Formula, Space group, Theory, Result
TiO2-II, #60, LDA, cell volume 119.3 Å³; number of atoms in the cell 12
Ni6AlCu, #12, SevenNet-l3i5 (machine-learned potential), unit cell volume 178.7 Å³; number of formula units Z 2
Nd4B4O11F2, #15, r2SCAN+rVV10, cell volume 903.0 Å³; number of formula units Z 4
Cu5AuGa2, #139, GGA-PBEsol, volume of the conventional unit cell (Z = 2) 206.4 Å³
CsSr2OsO5, #71, r²SCAN, cell volume 285.8 Å³; number of atoms in the cell 18
AlB5N4As2, #8, GGA-PBEsol, cell volume V (Z = 2) 289.9 Å³
MoTiS3Te, #156, PBE+D3(BJ), cell volume V 115.1 Å³; number of formula units Z 1; volume per atom 19.18 Å³
KTl2InF6, #225, HSE, unit cell volume 779.6 Å³; number of atoms in the cell 40
MnCl, #166, r²SCAN, unit cell volume (hexagonal axes) 259.7 Å³; number of atoms in the cell 12
ordered Hf0.5Zr0.5N, #166, r2SCAN+rVV10, volume of the conventional unit cell (hexagonal axes) 141.1 Å³; number of atoms in the cell 12
Os3IrSi4, #146, r²SCAN, "cell volume (hexagonal axes, 24 atoms) 325.9 Å³"
ZrIrPt2, #123, GGA-PBEsol, conventional cell volume 62.64 Å³; number of atoms in the cell 4
Fe4Co3Ni, #229, r²SCAN, cell volume V 182.4 Å³; number of formula units Z 2; volume per atom 11.40 Å³
MgCdHg2Se4, #121, r²SCAN, unit cell volume 456.1 Å³; number of atoms in the cell 16; volume per atom 28.51 Å³
Cs2CeBi2Se6, C2/m, r2SCAN+rVV10, cell volume (Z = 2) 787.6 Å³
Ti2AsPo2, #166, r2SCAN+rVV10, "unit-cell volume (hexagonal axes, Z = 3) 365.7 Å³"
CaInBr3, #63, GGA-PBEsol, unit cell volume 622.5 Å³; number of atoms in the cell 20
Fe, #225, EAM (force field), volume of the conventional unit cell (4 atoms) 48.95 Å³
PbCdHgSeTe2, Cm, GGA-PBEsol, volume of the conventional unit cell (Z = 4) 777.3 Å³; volume per atom 32.39 Å³
CaWSe4, #13, r²SCAN, unit-cell volume (Z = 2) 306.6 Å³
Y2GaAlC, #123, vdW-DF2, unit-cell volume (Z = 1) 101.8 Å³
Li2Sr2AsP, Pmc21, WC, conventional cell volume (12 atoms) 264.1 Å³
CaPb6Ti7O21, #99, r2SCAN+rVV10, volume of the unit cell 435.4 Å³; number of atoms in the cell 35; volume per atom 12.44 Å³
PtNiGe2, Pmc21, GGA-PBE, volume of the unit cell 123.9 Å³; number of formula units Z 2